Hf₅CuZn₄ [#123] by r2SCAN -> energy above the convex hull 36 meV atom⁻¹, cohesive energy 4.36 eV/atom, DOS(E_F) 0.52 per eV per atom, γ_bare 12.3 mJ/(mol K²), ρ 11.57 g/cm^3, formation energy E_f calculated with spin–orbit coupling (SOC) -0.201 eV/atom
Rb₄Pu₃ZrS₈ [#166] by r²SCAN+rVV10 -> energy above the convex hull 17 meV atom⁻¹, cohesive energy 4.71 eV/atom, DOS(E_F) 0.54 per eV per atom, γ_bare 20.3 mJ/(mol K²), ρ 5.42 g/cm^3, formation energy E_f calculated with spin–orbit coupling (SOC) -1.876 eV/atom
HfNb₂Co₉ [#166] by r2SCAN -> energy above the convex hull 53 meV atom⁻¹, cohesive energy 5.22 eV/atom, DOS(E_F) 1.10 per eV per atom, γ_bare 31.1 mJ/(mol K²), ρ 9.68 g/cm^3, formation energy E_f calculated with spin–orbit coupling (SOC) -0.076 eV/atom
AuCu3-type LaBi₃ by r²SCAN+rVV10 -> energy above the convex hull 28 meV atom⁻¹, cohesive energy 3.60 eV/atom, DOS(E_F) 0.54 per eV per atom, γ_bare 5.12 mJ/(mol K²), ρ 10.32 g/cm^3, formation energy E_f calculated with spin–orbit coupling (SOC) -0.623 eV/atom
CaMgAu [Pnma] by r2SCAN -> energy above the convex hull 0.0 meV atom⁻¹, cohesive energy 3.09 eV/atom, DOS(E_F) 0.47 per eV per atom, γ_bare 3.30 mJ/(mol K²), ρ 6.15 g/cm^3, formation energy E_f calculated with spin–orbit coupling (SOC) -0.702 eV/atom
YZr₃Al₈ [#160] by r2SCAN -> energy above the convex hull 22 meV atom⁻¹, cohesive energy 4.74 eV/atom, DOS(E_F) 0.40 per eV per atom, γ_bare 11.4 mJ/(mol K²), ρ 4.40 g/cm^3
Au2InGe [R-3m] by r2SCAN -> energy above the convex hull 111 meV atom⁻¹, cohesive energy 3.31 eV/atom, DOS(E_F) 0.40 per eV per atom, γ_bare 3.72 mJ/(mol K²), ρ 11.52 g/cm^3, formation energy E_f calculated with spin–orbit coupling (SOC) -0.030 eV/atom
Mg₃PtBi [#11] by r2SCAN -> energy above the convex hull 91 meV atom⁻¹, cohesive energy 3.10 eV/atom, DOS(E_F) 0.25 per eV per atom, γ_bare 3.00 mJ/(mol K²), ρ 6.99 g/cm^3, formation energy E_f calculated with spin–orbit coupling (SOC) -0.453 eV/atom
ordered ZrRhCuIn₀.₅Al₀.₅ [#115] by r2SCAN -> energy above the convex hull 72 meV atom⁻¹, cohesive energy 5.10 eV/atom, DOS(E_F) 0.64 per eV per atom, γ_bare 6.08 mJ/(mol K²), ρ 8.47 g/cm^3
TaWS₄ [#35] by r²SCAN+rVV10 -> energy above the convex hull 17 meV atom⁻¹, cohesive energy 5.89 eV/atom, DOS(E_F) 0.33 per eV per atom, γ_bare 4.68 mJ/(mol K²), ρ 7.20 g/cm^3, formation energy E_f calculated with spin–orbit coupling (SOC) -1.034 eV/atom
YbGa₅ [#139] by r2SCAN -> energy above the convex hull 5 meV atom⁻¹, cohesive energy 3.06 eV/atom, DOS(E_F) 0.29 per eV per atom, γ_bare 4.14 mJ/(mol K²), ρ 7.46 g/cm^3, formation energy E_f calculated with spin–orbit coupling (SOC) -0.350 eV/atom
ZrTi₂Ni₄As₄ [#6] by r2SCAN -> energy above the convex hull 25 meV atom⁻¹, cohesive energy 4.89 eV/atom, DOS(E_F) 0.20 per eV per atom, γ_bare 5.2 mJ/(mol K²), ρ 7.26 g/cm^3
Y5GaTe4 [I4/m] by r²SCAN+rVV10 -> energy above the convex hull 7 meV atom⁻¹, cohesive energy 4.94 eV/atom, DOS(E_F) 0.36 per eV per atom, γ_bare 8.4 mJ/(mol K²), ρ 5.97 g/cm^3, formation energy E_f calculated with spin–orbit coupling (SOC) -1.456 eV/atom
ordered Y₂BiAs₀.₅P₀.₅ [#10] by r²SCAN+rVV10 -> energy above the convex hull 41 meV atom⁻¹, cohesive energy 5.09 eV/atom, DOS(E_F) 0.14 per eV per atom, γ_bare 1.36 mJ/(mol K²), ρ 6.74 g/cm^3, formation energy E_f calculated with spin–orbit coupling (SOC) -1.454 eV/atom
ZrNiZn₁₁ [#12] by r2SCAN -> energy above the convex hull 18 meV atom⁻¹, cohesive energy 2.24 eV/atom, DOS(E_F) 0.29 per eV per atom, γ_bare 8.8 mJ/(mol K²), ρ 7.83 g/cm^3
CaAuZnAl2 [I4mm] by r2SCAN -> energy above the convex hull 7 meV atom⁻¹, cohesive energy 3.36 eV/atom, DOS(E_F) 0.37 per eV per atom, γ_bare 4.40 mJ/(mol K²), ρ 6.04 g/cm^3, formation energy E_f calculated with spin–orbit coupling (SOC) -0.543 eV/atom